Calculated properties

- film of ferroelectric orthorhombic ZrO₂(100) on SiO₂(001) (P4₃2₁2): r2SCAN+rVV10 shortest distance across 1.60 Å
- As₂PtSr₂ (Immm, no. 71): DFT-r2SCAN formation energy -1.18 eV/atom
- C₂WY(110) slab (Pnma, no. 62), slab thickness = 5.8 Å: HSE12s+SOC (remark: doubtful: it includes the strain energy of another functional's geometry) surface energy 2.40 J/m2
- B₃CrV (Cmcm, no. 63): DFT-r2SCAN nearest neighbours (B–B) 1.70 Å, nearest neighbours (V–B) 2.21 Å, nearest neighbours (Cr–B) 2.28 Å
- MnNb₂Ti₃ (R3̄m, no. 166): HSEsol shear modulus (Hill average) 82.57 GPa, Young's modulus (Hill average) 213.9 GPa, elastic constant C11 282.8 GPa, elastic constant C12 86.30 GPa, elastic constant C13 134.1 GPa, elastic constant C33 304.7 GPa
- BaCsO₄U (I4mm, no. 107): r2SCAN+U nearest neighbours (U–O) 2.04 Å, nearest neighbours (Cs–O) 2.80 Å, nearest neighbours (Ba–O) 2.86 Å
- Cd₄S₆Si (Cc, no. 9): DFT-r2SCAN mean electron effective mass 0.23 m_e
- CoPt2 (I4/mmm): DFT-r2SCAN mean Bader charge (Co) 0.65 e, mean Bader charge (Pt) -0.33 e
- Cs₂HgS₂ (I4/mmm, no. 139): AFQMC on cohesion (against r2SCAN+rVV10) correction by AFQMC to the cohesive energy -0.08 eV per atom
- GaZr₂ (P6₃/mmc, no. 194): DFT-r2SCAN absorption of a small sphere in water (400 to 700 nm) 12 μm²/μm³, absorption of a small sphere in water (700 to 1350 nm) 5.7 μm²/μm³
- Ag₂CdS₄Zr (I4̄2m, no. 121), -1.5% biaxial strain parallel to (100): vdW-DF-C09 (remark: doubtful: this method may have relaxed the cell to another structure than the given one) lowest optical phonon at the zone centre (negative if imaginary) 12.92 cm⁻¹
- AcAsOZn (P4/nmm, no. 129): DFT-r2SCAN energy above hull 0.0 meV/atom, cohesive energy 4.75 eV/atom, density 7.80 g/cm³, formation energy with spin-orbit coupling -2.068 eV/atom
- As₄CdIn₂Si (I4̄2m, no. 121): PET-OMAD-S (machine-learned potential) volume 26.0 Å³/atom
- FeB-type MnB (Pnma): DFT-r2SCAN quadrupole coupling size (B) 0.149 MHz, highest NQR line (B) 0.085 MHz
- Au₂NaTe₂Tl (P3̄m1, no. 164): DFT-HSE06 calculated band gap 0.00 eV
- LiBaGaF6 (P312): DFT-r2SCAN field gradient's asymmetry (Ga) 0.00, quadrupole coupling size (Ga) 0.958 MHz, highest NQR line (Ga) 0.479 MHz, field gradient Vzz (F) 7.82 ×10²¹ V/m², field gradient's asymmetry (F) 0.10
- Al₄BaTe₇ (Pc, no. 7): DFT-HSE06 calculated least direct gap 2.37 eV, calculated band gap with spin-orbit coupling 2.16 eV, calculated least direct gap with spin-orbit coupling 2.16 eV
- amorphous AlHfSiON (24.2 at.% Al, 11.3 at.% Hf, 4.8 at.% Si, 41.8 at.% O and 17.9 at.% N): r2SCAN+rVV10 (remark: a learned potential made the glass) harmonic heat capacity (100 K) 0.148 J/(g K), harmonic heat capacity (150 K) 0.243 J/(g K), harmonic heat capacity (200 K) 0.326 J/(g K), harmonic heat capacity (250 K) 0.393 J/(g K), harmonic heat capacity (300 K) 0.447 J/(g K), harmonic heat capacity (400 K) 0.520 J/(g K)
- amorphous Ca₀.₆La₀.₄O₁.₂/4H-SiC heterojunction: r2SCAN with hybrid band edges (remark: a learned potential made the glass) hole barrier 2.083 eV
- Ga₄MgYb(112̄0) slab (P6̄m2, no. 187), slab thickness = 4.4 Å: HSE12s calculated band gap 0.00 eV
- Au₃Ir₃La₈Rh (R3̄m, no. 166): DFT-r2SCAN volume 29.6 Å³/atom
- Nb₂Se₆Ti (C2/m, no. 12): r2SCAN+rVV10 nearest neighbours (Ti–Se) 2.55 Å, nearest neighbours (Nb–Se) 2.59 Å
- brookite titania (Pbca, no. 61), [100], [001] shear strain component = +2.25%: DFT-HSE06 mean distance to the nearest neighbour 1.873 Å, shortest distance from Ti to its first shell of neighbours 1.846 Å, longest distance from Ti to its first shell of neighbours 2.067 Å
- CuAlZrS4 (Imma), at 300 K: DFT-r2SCAN lattice thermal conductivity 2.9 W/(m K), isotopically pure lattice thermal conductivity 3.0 W/(m K), lattice thermal conductivity in 100 nm grains 1.9 W/(m K), lattice thermal diffusivity 1.5 mm²/s, isochoric heat capacity 1.95 MJ/(m³ K), heat capacity weighted anharmonic linewidth percent of frequency 4.7
- Mo2TcC (R-3m), spin-orbit: if heavy: linear response in r2SCAN electron-phonon coupling λ 1.36
- C₇H₁₄NNaO₉P₂ (P1̄, no. 2): r2SCAN+rVV10 nearest neighbours (O–H) 0.97 Å, nearest neighbours (C–H) 1.08 Å, nearest neighbours (N–H) 1.08 Å, nearest neighbours (C–C) 1.38 Å, nearest neighbours (C–O) 1.43 Å, nearest neighbours (P–O) 1.49 Å
- ordered Sn₀.₅Ge₂.₅Pb (R3m, no. 160): DFT-HSE06 calculated band gap 0.00 eV
- SScSe (P1̄, no. 2): DFT-r2SCAN energy above hull 67 meV/atom, cohesive energy 4.87 eV/atom, density 4.02 g/cm³
- orthorhombic La₂O₅Ti(101) slab, O termination above Ti: DFT-r2SCAN outer atoms move out from slab middle (O) -0.44 Å
- gamma′-tetrairon nitride: DFT-PBE spin moment of Fe 2.99 μB; vs experiment: ordered moment 2.01 μB (γ' antiperovskite, for Fe, face-centre site Fe II)
- Bi₃O₁₂RuSr₂ (P1̄, no. 2): DFT-r2SCAN density 7.15 g/cm³, energy above competing phases 46 meV/atom, cohesive energy 4.33 eV/atom
- F₆FrOs (R3̄, no. 148): DFT-HSE06 net magnetic moment 0.38 μB/atom